First-principles data

Calculations on ordered Zr0.5Ti0.5Sb0.5As0.5 (P63mc) with DFT-r2SCAN yield an energy above hull of 5 meV/atom, a cohesive energy of 4.94 eV/atom, a states at Fermi level of 0.34 per eV per atom, an unenhanced Sommerfeld coefficient of 1.58 mJ/(mol K²), a density of 6.72 g/cm³ and a formation energy with spin-orbit coupling of -0.990 eV/atom.